## TaPt2B in P-3m1
r²SCAN results
cell volume V: 955.4 Å³
number of formula units Z: 18
volume per atom: 13.27 Å³

## Al5C3N in P6_3mc
GGA-PBEsol results
cell volume V (18 atoms): 203.8 Å³

## As4P7 in C2/c
vdW-DF3-opt2 results
cell volume V (Z = 8): 2035 Å³

## CsAg2H3 in P6/mmm
r²SCAN results
cell volume V: 123.6 Å³
number of atoms in the cell: 6

## MgHg3O4 in Pm
GGA-PBEsol results
cell volume V: 127.9 Å³
number of formula units Z: 1

## BaAgSb in P6_3/mmc
r2SCAN+rVV10 results
cell volume V: 187.0 Å³
number of formula units Z: 2
volume per atom: 31.16 Å³

## Ti2Mo2Ni in I4/mmm
r²SCAN results
cell volume V (10 atoms): 147.7 Å³

## PbNbS2 in P63/mmc
r²SCAN results
cell volume V (8 atoms): 176.1 Å³

## PtAu5 in Cmmm
r²SCAN results
cell volume V (Z = 2): 207.1 Å³

## Y3NbO7 in Cmcm
r2SCAN+D3(BJ)-ATM results
cell volume V (44 atoms): 570.1 Å³

## Zn5SeTe4 in Imm2
GGA-PBEsol results
cell volume V: 531.8 Å³
number of formula units Z: 2
volume per atom: 26.59 Å³

## Ti3In2 in R-3m
PET-OMat-S (machine-learned potential) results
cell volume V (hexagonal axes, 15 atoms): 286.9 Å³

## CuIn2AsS2 in I-4m2
N12 results
cell volume V: 277.5 Å³
number of atoms in the cell: 12

## cesium-I
rev-vdW-DF2 results
cell volume V: 213.4 Å³
number of atoms in the cell: 2

## chalcopyrite zinc tin antimonide
r2SCAN+SOC results
cell volume V (Z = 4): 505.2 Å³

## Zr3Mn2Cu in Cmmm
PET-OMat-S (machine-learned potential) results
cell volume V (Z = 2): 199.3 Å³
volume per atom: 16.61 Å³

## Ta3WC4 in R-3m
GGA-PBEsol results
cell volume V (hexagonal axes, 24 atoms): 258.1 Å³

## Ir2PtCuAl2 in C2
r2SCAN+rVV10 results
cell volume V (12 atoms): 164.9 Å³

## TiV2O4 in Fd-3m
r2SCAN+U+rVV10 results
cell volume V: 613.8 Å³
number of formula units Z: 8

## LaScGeO5 in C2/c
MACE-MPA-0 (machine-learned potential) results
cell volume V (Z = 4): 440.7 Å³

## InGa5B2Sb8 in R3m
GGA-PBEsol results
cell volume V (hexagonal axes, 48 atoms): 1270 Å³
volume per atom: 26.46 Å³

## Au2InCuSb2 in R3m
GGA-PBEsol results
cell volume V (hexagonal axes): 403.8 Å³
number of formula units Z: 3

## zinc oxide
PBE+D3 results
cell volume V (Z = 2): 48.27 Å³

## copper aluminum ditelluride in R-3m
PET-MAD-S 1.6 (machine-learned potential) results
cell volume V (hexagonal axes, 12 atoms): 272.0 Å³